DFT results

Formula	Symmetry	Method	Remark	Result
La2NiAlO6	R-3, No. 148	LDA	another spin order may be lower	magnetic moment 1.00 μB/formula unit
V12O29	P-1, No. 2	r2SCAN+U	-	total spin moment per formula unit 2.00 μB
SrCoNiP2	I-4m2, No. 119	PBEsol	-	total spin moment 0.30 μB/formula unit
Hg6(B3O6)(BO3)	R3, No. 146	r2SCAN	-	magnetic moment 0.00 μB per formula unit
BaAu5Si2	Pnma	r2SCAN	-	total spin moment 0.00 μB per formula unit
CoSnO3	R-3, No. 148	BEEF-vdW	other calculations of this phase find no net moment	magnetic moment 3.00 μB/formula unit
Ti2PtAl3	P6_3/mmc, No. 194	WC	another spin order may be lower	magnetic moment 1.03 μB per formula unit
Tl3CdNp2O9	P-3m1, No. 164	r2SCAN	-	net magnetisation per formula unit 1.00 μB